Calculated properties

Ba2ZnMoO6 (Fm-3m); DFT-r2SCAN; unit cell volume: 533.6 Å³; number of formula units Z: 4
silver copper aluminum oxide AgCu₂Al₃O₆ (C2/m); DFT-PBEsol; unit cell volume (Z = 2): 246.1 Å³
Y₆Ge₂Te₃Se (C2); SevenNet-l3i5 (machine-learned potential); unit-cell volume: 661.1 Å³; number of formula units Z: 2
Mg-Cu-Al compound MgCuAl (Imma); DFT-HSE06; unit-cell volume: 191.3 Å³; number of formula units Z: 4